Simulation summary

MnTiNbSe₄ in P1, No. 1
functional: DFT-r2SCAN
Mn 3d electron count per atom (filled states): 5.4
centre of gravity of the occupied Mn 3d states with respect to the Fermi energy: -3.61 eV
Ti 3d electron count per atom (filled states): 2.8
centre of gravity of the occupied Ti 3d states with respect to the Fermi energy: -2.47 eV
Nb 4d electron count per atom (filled states): 4.1
centre of gravity of the occupied Nb 4d states with respect to the Fermi energy: -2.92 eV

Li3Cd2Cl7 in Cmc21
functional: DFT-r2SCAN
Cd 4d electron count per atom (filled states): 10
occupied Cd 4d band center relative to the valence band maximum: -6.54 eV
Cl 3p electron count per atom (filled states): 5.7
occupied Cl 3p band center relative to the valence band maximum: -1.40 eV

CaMn₄O₈ in P1̄, No. 2
functional: r²SCAN+U
Mn 3d electron count per atom (filled states): 4.9
occupied Mn 3d band center relative to the valence band maximum: -4.45 eV
O 2p electron count per atom (filled states): 5.0
occupied O 2p band center relative to the valence band maximum: -3.91 eV

Ba₂Ag₂NpS₅ in C2/m, No. 12
functional: r²SCAN+rVV10
Ag 4d electron count per atom (filled states): 9.8
occupied Ag 4d band center relative to the valence band maximum: -3.63 eV
Ba 5p electron count per atom (filled states): 6.0
occupied Ba 5p band center relative to the valence band maximum: -12.54 eV
Np 6d electron count per atom (filled states): 2.3
Np 5f electron count per atom (filled states): 4.0

Ti₃Pt₂Zn₂ in Cmmm, No. 65
functional: DFT-r2SCAN
Ti 3d electron count per atom (filled states): 3.0
centre of gravity of the occupied Ti 3d states with respect to the Fermi energy: -1.87 eV
Pt 5d electron count per atom (filled states): 8.9
centre of gravity of the occupied Pt 5d states with respect to the Fermi energy: -4.07 eV
Zn 3d electron count per atom (filled states): 9.9
centre of gravity of the occupied Zn 3d states with respect to the Fermi energy: -7.61 eV

NbVMo4 in P4/mmm
functional: DFT-r2SCAN
Nb 4d electron count per atom (filled states): 4.2
centre of gravity of the occupied Nb 4d states with respect to the Fermi energy: -2.43 eV
V 3d electron count per atom (filled states): 3.8
centre of gravity of the occupied V 3d states with respect to the Fermi energy: -1.77 eV
Mo 4d electron count per atom (filled states): 5.2
centre of gravity of the occupied Mo 4d states with respect to the Fermi energy: -2.48 eV

BiGaRuO₆ in P4₂nm, No. 102
functional: DFT-r2SCAN
Bi 6s electron count per atom (filled states): 1.2
occupied Bi 6s band center relative to the valence band maximum: -9.38 eV
Bi 6p electron count per atom (filled states): 1.1
occupied Bi 6p band center relative to the valence band maximum: -5.18 eV
Ga 4s electron count per atom (filled states): 0.5
occupied Ga 4s band center relative to the valence band maximum: -6.90 eV

Hf₂Ru₃Sn in P4/mmm, No. 123
functional: DFT-r2SCAN
Hf 5d electron count per atom (filled states): 2.8
centre of gravity of the occupied Hf 5d states with respect to the Fermi energy: -3.39 eV
Ru 4d electron count per atom (filled states): 7.5
centre of gravity of the occupied Ru 4d states with respect to the Fermi energy: -3.05 eV
Sn 5s electron count per atom (filled states): 1.2
centre of gravity of the occupied Sn 5s states with respect to the Fermi energy: -9.32 eV